| formula | symmetry | method | result |
|---|---|---|---|
| AuNbI6 | C2/c | HSE06 | theoretical band gap 1.4 eV |
| LiBeAlF6 | P1 | r2SCAN | theoretical least direct gap 8.47 eV |
| H\|Si2\|H with 14×10¹² holes per cm² | - | r2SCAN | Stark shift of the gap -6 meV; capacitance-equivalent thickness 1.72 nm |
| ThPd2Ge2 | P4/nmm | r2SCAN | logarithmic mean energy of the phonons that couple in r2SCAN 10.3 meV; London penetration depth without defects in r2SCAN 55 nm; coherence length without defects in r2SCAN 1246 nm; product of λ and the phonons' mean square energy in r2SCAN 79 meV² |